Task: estimate the HSE06+SOC result for GaAs0.375P0.25Sb0.375/Ge on Ge(110) (remark: this method failed a lab check: barrier for electrons).
Answer: electron barrier from the first layer into the second -0.183 eV

Task: estimate the r²SCAN result for Sr2SnO4 [P42/ncm].
Answer: rms displacement along one axis at 298 K (Sr) 0.085 Å, rms displacement along one axis at 298 K (Sn) 0.058 Å and rms displacement along one axis at 298 K (O) 0.101 Å

Q: What does r2SCAN+rVV10 give for monoclinic Cl3KO2Zn [No. 14]?
A: The magnetic moment is 0.29 μB/atom.

Task: estimate the r2SCAN+rVV10 result for monoclinic BiBr6Dy [No. 5].
Answer: volume 34.7 Å³/atom